Calculated properties

crystal & symmetry & functional & result \\
\hline
FePdAu & Cmcm & r²SCAN & unscreened plasma energy of free electrons 6.19 eV; least unscreened plasma energy over polarisations 5.76 eV; plasmonic quality −ε1/ε2 at 633 nm 0.25; sunlight absorbed by an opaque piece 34 %; daylight through a 10 nm film 24 %; width of hyperbolic range 0.00 eV \\
Ca$_2$Pd$_3$Bi$_4$ & I4/mmm & r2SCAN+rVV10 & unscreened plasma energy of free electrons 3.82 eV; least unscreened plasma energy over polarisations 1.41 eV; lowest plasmon 12.85 eV; plasmonic quality −ε1/ε2 at 633 nm 0.63; sunlight absorbed by an opaque piece 39 %; daylight through a 10 nm film 44 % \\
Ca2Ni4InSn3 & P-4m2 & r²SCAN & unscreened plasma energy of free electrons 4.63 eV; least unscreened plasma energy over polarisations 3.91 eV; lowest plasmon 12.59 eV; plasmonic quality −ε1/ε2 at 633 nm 0.50; sunlight absorbed by an opaque piece 37 %; daylight through a 10 nm film 38 % \\
ZrRhCuGa & F-43m & r²SCAN & unscreened plasma energy of free electrons 4.17 eV; lowest plasmon 15.41 eV; sunlight absorbed by an opaque piece 48 %; daylight through a 10 nm film 30 %; mean interband ε2 from 800 to 2500 nm 21 \\
ScRhGa4 & Cmcm & r²SCAN & unscreened plasma energy of free electrons 4.66 eV; least unscreened plasma energy over polarisations 3.31 eV; lowest plasmon 14.69 eV; plasmonic quality −ε1/ε2 at 633 nm 0.08; sunlight absorbed by an opaque piece 38 %; daylight through a 10 nm film 18 % \\
Y$_4$Ru$_3$ & I-43m & r²SCAN & unscreened plasma energy of free electrons 4.51 eV; lowest plasmon 11.55 eV; sunlight absorbed by an opaque piece 45 %; daylight through a 10 nm film 27 %; mean interband ε2 from 800 to 2500 nm 24 \\
Mg$_6$AlSn & P4/mmm & r²SCAN & unscreened plasma energy of free electrons 7.05 eV; least unscreened plasma energy over polarisations 6.89 eV; lowest plasmon 12.29 eV; plasmonic quality −ε1/ε2 at 633 nm 0.78; sunlight absorbed by an opaque piece 22 %; daylight through a 10 nm film 13 % \\
Y$_3$ZnIn$_2$ & P4/mmm & r²SCAN & unscreened plasma energy of free electrons 3.21 eV; least unscreened plasma energy over polarisations 2.52 eV; lowest plasmon 12.57 eV; plasmonic quality −ε1/ε2 at 633 nm 0.00; sunlight absorbed by an opaque piece 43 %; daylight through a 10 nm film 19 % \\
BaRhAl$_4$ & Pmma & r²SCAN & unscreened plasma energy of free electrons 3.50 eV; least unscreened plasma energy over polarisations 2.97 eV; lowest plasmon 12.62 eV; sunlight absorbed by an opaque piece 47 %; daylight through a 10 nm film 26 %; width of hyperbolic range 0.00 eV \\
Sc$_2$AuZn & P4/mmm & r²SCAN & unscreened plasma energy of free electrons 4.17 eV; least unscreened plasma energy over polarisations 3.06 eV; lowest plasmon 12.57 eV; plasmonic quality −ε1/ε2 at 633 nm 0.18; sunlight absorbed by an opaque piece 45 %; daylight through a 10 nm film 40 % \\
BaPd$_5$Au$_7$ & Imm2 & r²SCAN & unscreened plasma energy of free electrons 3.97 eV; least unscreened plasma energy over polarisations 3.72 eV; plasmonic quality −ε1/ε2 at 633 nm 0.30; sunlight absorbed by an opaque piece 39 %; daylight through a 10 nm film 32 %; width of hyperbolic range 0.00 eV \\
UAu$_2$ & P6/mmm & r²SCAN & unscreened plasma energy of free electrons 2.85 eV; lowest plasmon 13.41 eV; plasmonic quality −ε1/ε2 at 633 nm 0.04; sunlight absorbed by an opaque piece 41 %; daylight through a 10 nm film 22 %; mean interband ε2 from 800 to 2500 nm 48 \\
SrPt$_6$B$_4$ & P-3m1 & r²SCAN & unscreened plasma energy of free electrons 4.26 eV; least unscreened plasma energy over polarisations 4.07 eV; lowest plasmon 15.82 eV; plasmonic quality −ε1/ε2 at 633 nm 0.14; sunlight absorbed by an opaque piece 48 %; daylight through a 10 nm film 35 % \\
ordered Zr$_{0.5}$Ti$_{0.5}$Co$_2$ & F-43m & r²SCAN & unscreened plasma energy of free electrons 3.27 eV; lowest plasmon 9.81 eV; plasmonic quality −ε1/ε2 at 633 nm 0.13; sunlight absorbed by an opaque piece 37 %; daylight through a 10 nm film 18 %; mean interband ε2 from 800 to 2500 nm 57 \\
Mg$_4$Ni & I4/m & r²SCAN & unscreened plasma energy of free electrons 5.19 eV; least unscreened plasma energy over polarisations 4.95 eV; lowest plasmon 11.71 eV; plasmonic quality −ε1/ε2 at 633 nm 0.31; sunlight absorbed by an opaque piece 27 %; daylight through a 10 nm film 14 % \\
SrCaCuGa & Amm2 & r²SCAN & unscreened plasma energy of free electrons 3.86 eV; least unscreened plasma energy over polarisations 2.06 eV; lowest plasmon 10.20 eV; plasmonic quality −ε1/ε2 at 633 nm 0.79; sunlight absorbed by an opaque piece 41 %; daylight through a 10 nm film 50 % \\
Sr$_3$Ni$_4$Sb$_4$ & I-43m & r²SCAN & unscreened plasma energy of free electrons 2.67 eV; lowest plasmon 14.03 eV; sunlight absorbed by an opaque piece 52 %; daylight through a 10 nm film 38 %; mean interband ε2 from 800 to 2500 nm 26 \\
Ti5MnRu4 & P4/mmm & r²SCAN & unscreened plasma energy of free electrons 4.25 eV; least unscreened plasma energy over polarisations 3.57 eV; lowest plasmon 10.81 eV; sunlight absorbed by an opaque piece 43 %; daylight through a 10 nm film 12 %; width of hyperbolic range 0.00 eV \\
Ni$_4$Cu$_3$Ge & Pmma & r²SCAN & unscreened plasma energy of free electrons 4.30 eV; least unscreened plasma energy over polarisations 4.11 eV; lowest plasmon 15.22 eV; plasmonic quality −ε1/ε2 at 633 nm 0.49; sunlight absorbed by an opaque piece 36 %; daylight through a 10 nm film 28 % \\
Ba$_3$AuGa & Fmmm & r²SCAN & unscreened plasma energy of free electrons 2.61 eV; least unscreened plasma energy over polarisations 1.73 eV; lowest plasmon 8.62 eV; plasmonic quality −ε1/ε2 at 633 nm 0.10; sunlight absorbed by an opaque piece 47 %; daylight through a 10 nm film 38 % \\
Y2Pt3CuGa4 & P-4m2 & r²SCAN & unscreened plasma energy of free electrons 4.85 eV; least unscreened plasma energy over polarisations 2.90 eV; lowest plasmon 14.28 eV; plasmonic quality −ε1/ε2 at 633 nm 0.85; sunlight absorbed by an opaque piece 34 %; daylight through a 10 nm film 40 % \\
La$_5$Co$_2$In & Immm & r²SCAN & unscreened plasma energy of free electrons 3.11 eV; least unscreened plasma energy over polarisations 2.42 eV; lowest plasmon 10.27 eV; plasmonic quality −ε1/ε2 at 633 nm 0.14; sunlight absorbed by an opaque piece 37 %; daylight through a 10 nm film 22 % \\
CaRh4Zn8 & I4/mmm & r²SCAN & unscreened plasma energy of free electrons 5.48 eV; least unscreened plasma energy over polarisations 3.94 eV; lowest plasmon 13.22 eV; plasmonic quality −ε1/ε2 at 633 nm 0.32; sunlight absorbed by an opaque piece 37 %; daylight through a 10 nm film 39 % \\
V$_2$SiC & P6$_3$/mmc & r²SCAN & unscreened plasma energy of free electrons 3.50 eV; least unscreened plasma energy over polarisations 3.32 eV; lowest plasmon 21.91 eV; sunlight absorbed by an opaque piece 46 %; daylight through a 10 nm film 26 %; width of hyperbolic range 0.00 eV \\